{"formula": "Nb2NiCaN4", "sg": "#63", "xc": "r2SCAN", "magnetic moment [μB/formula unit]": 0.12}
{"formula": "UO3", "sg": "#71", "xc": "r2SCAN+D4", "magnetic moment [μB/formula unit]": 0.00}
{"formula": "RbKO", "sg": "Pnma", "xc": "r2SCAN", "magnetic moment [μB/formula unit]": 0.00}
{"formula": "Y5Zr4Co4", "sg": "I4/m", "xc": "r2SCAN", "magnetic moment [μB/formula unit]": 3.34}
{"formula": "AlPdSr2O6", "sg": "#166", "xc": "r2SCAN", "magnetic moment [μB/formula unit]": 1.0}
{"formula": "cubic NaSbO3", "sg": "#227", "xc": "r2SCAN", "magnetic moment [μB/formula unit]": 0.00}
{"formula": "Sn4Ni5Co3V4", "sg": "#215", "xc": "AM05", "magnetic moment [μB/formula unit]": 0.00}
{"formula": "Ge2Si3", "sg": "#92", "xc": "r2SCAN+rVV10", "magnetic moment [μB/formula unit]": 0.00}
{"formula": "NaTaNi2Sb2", "sg": "I-42d", "xc": "r2SCAN", "magnetic moment [μB/formula unit]": 0.00}
{"formula": "MnNb2HfP2", "sg": "#31", "xc": "PBEsol", "remark": "another spin order may be lower", "magnetic moment [μB/formula unit]": 1.84}
{"formula": "Fe3MnSiN5", "sg": "#9", "xc": "r2SCAN", "magnetic moment [μB/formula unit]": 0.00}
{"formula": "Mg4ReN5", "sg": "I-4", "xc": "r2SCAN", "magnetic moment [μB/formula unit]": 0.00}
{"formula": "ReTlCl6", "sg": "#131", "xc": "r2SCAN+rVV10", "magnetic moment [μB/formula unit]": 2.0}
{"formula": "Ir2NiSr2", "sg": "#71", "xc": "r2SCAN", "magnetic moment [μB/formula unit]": 0.00}
{"formula": "AgCs3Te", "sg": "#156", "xc": "r2SCAN+rVV10", "magnetic moment [μB/formula unit]": 0.00}
{"formula": "MnTa2B2", "sg": "#127", "xc": "PBE", "remark": "other calculations of this phase find no net moment", "magnetic moment [μB/formula unit]": 0.55}
{"formula": "ZnFe6Si", "sg": "#187", "xc": "MS2", "remark": "another spin order may be lower", "magnetic moment [μB/formula unit]": 13.20}
{"formula": "MoCu6O8", "sg": "#200", "xc": "r2SCAN", "remark": "the magnetic order is undecided", "magnetic moment [μB/formula unit]": 0.00}
{"formula": "Li2CoAlO4", "sg": "R-3m", "xc": "r2SCAN+U", "magnetic moment [μB/formula unit]": 0.00}
{"formula": "GaNi2BaGe", "sg": "#62", "xc": "r2SCAN+rVV10", "magnetic moment [μB/formula unit]": 0.00}
{"formula": "AlAgCo", "sg": "#156", "xc": "PBEsol", "remark": "another spin order may be lower", "magnetic moment [μB/formula unit]": 1.12}
{"formula": "AuNaSe", "sg": "#51", "xc": "r2SCAN", "magnetic moment [μB/formula unit]": 0.00}
{"formula": "NiCeRbSe3", "sg": "#63", "xc": "r2SCAN+rVV10", "magnetic moment [μB/formula unit]": 0.00}
{"formula": "Al4Mn3", "sg": "#139", "xc": "PBEsol", "magnetic moment [μB/formula unit]": 0.50}
{"formula": "InMg2LiS4", "sg": "#123", "xc": "r2SCAN", "magnetic moment [μB/formula unit]": 0.00}
{"formula": "Co3Cl", "sg": "#139", "xc": "PBE", "magnetic moment [μB/formula unit]": 5.21}
{"formula": "Pr2WC2", "sg": "P42/mnm", "xc": "r2SCAN", "remark": "4f moments left out", "magnetic moment [μB/formula unit]": 0.00}
{"formula": "Fe6NiCo", "sg": "#65", "xc": "r2SCAN+rVV10", "remark": "another spin order may be lower", "magnetic moment [μB/formula unit]": 18.71}
{"formula": "Ta6CN2", "sg": "#162", "xc": "r2SCAN", "magnetic moment [μB/formula unit]": 0.00}
{"formula": "chalcopyrite CdSnAs2", "sg": "I-42d", "xc": "r2SCAN+rVV10", "magnetic moment [μB/formula unit]": 0.00}
{"formula": "Li4PO4Br", "sg": "#129", "xc": "PBE", "magnetic moment [μB/formula unit]": 0.00}
{"formula": "CdLi2SiSe4", "sg": "#82", "xc": "HSEsol", "magnetic moment [μB/formula unit]": 0.00}